DFT results

Calculations on MnRh5Co2 in I4/mmm with r2SCAN (remark: doubtful) yield a volume of the unit cell (Z = 2) of 211.9 Å³.

Calculations on half-Heusler IrMnSn with r2SCAN+D3 yield a cell volume (12 atoms) of 228.2 Å³.

Calculations on Al2CO in I-42d with HSE06 yield a unit cell volume of 178.2 Å³ and a number of formula units Z of 4.

With PBE, we obtain for KO6ScTi2 in I-42m a unit cell volume of 226.0 Å³, a number of formula units Z of 2 and a volume per atom of 11.30 Å³.

Calculations on C2Ge3Si3Sn2 in I-4m2 with LDA yield a cell volume V (20 atoms) of 358.2 Å³ and a volume per atom of 17.91 Å³.

Calculations on Au6In2Sb in C2/m with HSE06 yield a unit cell volume of 356.2 Å³, a number of formula units Z of 2 and a volume per atom of 19.79 Å³.

With PET-MAD-S 1.6 (machine-learned potential), we obtain for ScAlN2 in P4/mmm a volume of the conventional unit cell (4 atoms) of 39.82 Å³ and a volume per atom of 9.955 Å³.

With PET-OMAD-S (machine-learned potential), we obtain for half-Heusler AuSnY in F-43m a unit cell volume (12 atoms) of 292.4 Å³.

Calculations on BeAlSiO4(OH) in P21/c with revTPSS yield a cell volume V (Z = 4) of 316.4 Å³.

Calculations on AgLiSSe2Si in P21 with r2SCAN yield a unit-cell volume (Z = 2) of 269.7 Å³ and a volume per atom of 22.48 Å³.

Calculations on fcc Ni with PBE yield a cell volume V (4 atoms) of 43.56 Å³.

Calculations on AgAuCuIn2 in P3m1 with PBEsol yield a unit-cell volume (5 atoms) of 95.26 Å³.